Within r²SCAN, CsCl-type VRu is found to have an orientation-averaged linear CTE (100 K) of 4.9 10⁻⁶/K, an orientation-averaged linear CTE (200 K) of 7.0 10⁻⁶/K, an orientation-averaged linear CTE (300 K) of 7.6 10⁻⁶/K, an orientation-averaged linear CTE (400 K) of 7.9 10⁻⁶/K, an orientation-averaged linear CTE (500 K) of 8.0 10⁻⁶/K and an orientation-averaged linear CTE (700 K) of 8.1 10⁻⁶/K. Within PBEsol, ordered K0.5Rb0.5AgO2 (#38) is found to have an incompressibility of 31 GPa. WMnRh2 (#123) was studied in r²SCAN, where its imaginary part of the interband dielectric function at 0.5 eV equals 43, its imaginary part of the interband dielectric function at 0.75 eV equals 39, its imaginary part of the interband dielectric function at 1 eV equals 34, its imaginary part of the interband dielectric function at 1.25 eV equals 33, its imaginary part of the interband dielectric function at 1.5 eV equals 33 and its imaginary part of the interband dielectric function at 2 eV equals 42. CsTl2CuBr5 (#97) was studied in r2SCAN+U+rVV10, where its abs(m_spin) on Cu (SOC) equals 0.39 μ_B. Mg14TiVO16 (Pmmm) was studied in r²SCAN, where its Néel transition temperature equals 135 K, its molecular-field ordering temperature equals 327 K, its Curie–Weiss θ equals -326 K, its energy width of the spin-wave spectrum equals 87 meV, its max. magnon speed equals 35 km/s and its minimum spin-wave velocity equals 1.3 km/s. Within r2SCAN+U+rVV10, CaMnSn2Br8 (#10) is found to have an abs(m_spin) on Mn (SOC) of 4.57 μ_B. Sc2GeTe (R-3m) was studied in PBEsol, where its product of resistivity and electron mean free path, averaged over directions equals 38.60 10⁻¹⁶ Ω m², its (ρλ)_ab equals 37.12 10⁻¹⁶ Ω m², its c-axis resistivity–mean free path product equals 41.97 10⁻¹⁶ Ω m², its Poisson's ratio (Hill) equals 0.262, its polycrystalline P-wave velocity equals 4.913 km/s and its speed of sound (shear waves, polycrystal) equals 2.791 km/s. Nb6PdAu (Pm-3) was studied in r²SCAN, where its niobium electric field gradient (V_zz) equals 7.99 ×10²¹ V/m², its EFG asymmetry (Nb) equals 0.21, its magnitude of e²qQ/h at the Nb site equals 61.8 MHz, its highest NQR transition frequency for Nb equals 10.3 MHz, its palladium electric field gradient (V_zz) equals 0.00 ×10²¹ V/m² and its gold electric field gradient (V_zz) equals 0.00 ×10²¹ V/m².